Q: What does the study of doping limits (r2SCAN, against HSE06's band edges) give for beta-Li3Sb?
A: The n-type doping limit below the conduction-band bottom is 0.06 eV and the p-type doping limit above the valence-band top is -0.86 eV.

Task: estimate the the study of doping limits (r2SCAN, against HSE06's band edges) result for InGa7N8 [Cm].
Answer: n-type doping limit below the conduction-band bottom -1.16 eV and p-type doping limit above the valence-band top -0.01 eV

Task: estimate the the study of doping limits (r2SCAN, against HSE06's band edges) result for Sr4TiN4 [P-1].
Answer: n-type doping limit below the conduction-band bottom -0.33 eV and p-type doping limit above the valence-band top 0.33 eV

Q: What does the study of doping limits (r2SCAN+rVV10, against HSE06's band edges) give for BeHg3Te4 [P-43m, no. 215]?
A: The n-type doping limit below the conduction-band bottom is 0.11 eV, the p-type doping limit above the valence-band top is -0.43 eV and the lower doping limit is -0.43 eV.

Q: What does the study of doping limits (r2SCAN, against HSE06's band edges) give for CuBS2 [I-42d]?
A: The n-type doping limit below the conduction-band bottom is 1.49 eV and the p-type doping limit above the valence-band top is -0.72 eV.

Task: estimate the the study of doping limits (r2SCAN, against HSE06's band edges) result for orthorhombic Cu8SiS6.
Answer: n-type doping limit below the conduction-band bottom 1.17 eV, p-type doping limit above the valence-band top 0.09 eV and higher doping limit 1.17 eV

Q: What does the study of doping limits (r2SCAN, against HSE06's band edges) give for stannite ZnCu2SiTe4?
A: The n-type doping limit below the conduction-band bottom is 0.66 eV and the p-type doping limit above the valence-band top is -0.11 eV.

Q: What does the study of doping limits (r2SCAN, against HSE06's band edges) give for ordered Sc0.5Al0.5N [Pna2_1, no. 33]?
A: The n-type doping limit below the conduction-band bottom is -0.25 eV, the p-type doping limit above the valence-band top is 0.60 eV and the higher doping limit is 0.60 eV.